orthorhombic TaAu (No. 67)
functional: PET-MAD-S 1.6 (machine-learned potential)
remark: doubtful: it relaxed to a cell whose proportions differ from the given one's by over 8%; without LO-TO splitting
maximum zone-center phonon frequency (no LO-TO splitting): 172 1/cm

orthorhombic CuAu5 (No. 65)
functional: DFT-PBEsol
formation enthalpy: -0.02 eV/atom

orthorhombic CaBi2Ta2O9 (No. 36)
functional: DFT-r2SCAN
remark: signs depend on the cell's orientation
second-order nonlinear coefficient d33: -5.36 pm/V
second-order nonlinear coefficient d32: -2.05 pm/V
second-order nonlinear coefficient d31: -0.06 pm/V

Mg3MoN4 (Pmn21), N 1s core level
functional: DFT-HSE06
core-level binding energy referenced to the VBM: 393.64 eV